DFT results

Task: estimate the r2SCAN result for Sc₂AuC (#194).
Answer: Bader partial charge averaged over Sc sites 1.68 e, Bader partial charge averaged over Au sites -1.16 e and Bader partial charge averaged over C sites -2.21 e